formula & symmetry & theory & remark & result \\
\hline
Sb4S3 & R-3m & r2SCAN+SOC & The undoped crystal's own electrons and holes change the coefficient by 10 μV/K or more up to 10²⁰ per cm³ at 300 K, up to 10²¹ at 600 K and up to 10²¹ at 900 K, and the second set's often at heavier doping and lower temperature too. Those values, of which some even have their sign reversed, hang on the overlap, and on giving electrons and holes the same relaxation time. r2SCAN can close a real gap. HSE06 gives these bands no gap & n$_i$ at 300 K 2.5e+20 cm^-3; n$_i$ at 600 K 2.6e+20 cm^-3; n$_i$ at 900 K 2.9e+20 cm^-3 \\
BiZnO$_2$F & P4mm & r2SCAN+SOC & - & n$_i$ at 900 K 2.9e+16 cm^-3 \\
SrWON$_2$ & P1 & HSE06+SOC & - & n$_i$ at 900 K 3.2e+16 cm^-3 \\
rhombohedral Bi & - & HSE06+SOC & - & n$_i$ at 300 K 6.1e+18 cm^-3; n$_i$ at 600 K 1.9e+19 cm^-3; n$_i$ at 900 K 4.9e+19 cm^-3 \\
GaGeAsS & P3m1 & HSE06+SOC & - & n$_i$ at 900 K 6.6e+15 cm^-3 \\
HgZn3S4 & P-43m & r2SCAN+SOC & - & n$_i$ at 900 K 1e+15 cm^-3 \\
BiInSe$_3$ & Cmc2$_1$ & HSE06+SOC & - & n$_i$ at 600 K 4.3e+14 cm^-3; n$_i$ at 900 K 5e+16 cm^-3 \\
Cu$_2$MgRh$_4$S$_8$ & R$\bar{3}$m & r2SCAN+SOC & The undoped crystal's own electrons and holes change the coefficient by 10 μV/K or more up to 10¹⁸ per cm³ at 300 K, up to 10²⁰ at 600 K and up to 10²¹ at 900 K, and the second set's often at heavier doping and lower temperature too. Those values, of which some even have their sign reversed, hang on the gap, and on giving electrons and holes the same relaxation time. r2SCAN usually makes a gap too narrow. HSE06 gives these bands a gap of 0.98 eV & n$_i$ at 300 K 1.7e+17 cm^-3; n$_i$ at 600 K 1.3e+19 cm^-3; n$_i$ at 900 K 7.1e+19 cm^-3 \\
BaCa$_2$Sb$_2$ & P$\bar{3}$m1 & r2SCAN+SOC & The undoped crystal's own electrons and holes change the coefficient by 10 μV/K or more up to 10¹⁸ per cm³ at 900 K, and the second set's often at heavier doping and lower temperature too. Those values hang on the gap, and on giving electrons and holes the same relaxation time. r2SCAN usually makes a gap too narrow. HSE06 gives these bands a gap of 1.62 eV & n$_i$ at 900 K 3.5e+16 cm^-3 \\
BeGeSb$_2$ & I$\bar{4}$2d & r2SCAN+SOC & The undoped crystal's own electrons and holes change the coefficient by 10 μV/K or more up to 10¹⁹ per cm³ at 300 K, up to 10¹⁹ at 600 K and up to 10²⁰ at 900 K, and the second set's often at heavier doping and lower temperature too. Those values hang on the gap, and on giving electrons and holes the same relaxation time. r2SCAN usually makes a gap too narrow. HSE06 gives these bands a gap of 0.36 eV & n$_i$ at 300 K 3.4e+18 cm^-3; n$_i$ at 600 K 1.4e+19 cm^-3; n$_i$ at 900 K 3.1e+19 cm^-3 \\
Bi6GeSe10 & R-3m & HSE06+SOC & - & n$_i$ at 300 K 5.3e+16 cm^-3; n$_i$ at 600 K 1.3e+18 cm^-3; n$_i$ at 900 K 6.8e+18 cm^-3 \\
CuAuAl$_2$Te$_4$ & I$\bar{4}$ & r2SCAN+SOC & - & n$_i$ at 600 K 1.6e+14 cm^-3; n$_i$ at 900 K 1.7e+16 cm^-3 \\